Calculated properties

1. AlTiN2 in P4/mmm: time-dependent r2SCAN energy of the dominant peak in the electron energy-loss spectrum from time-dependent DFT 25.0 eV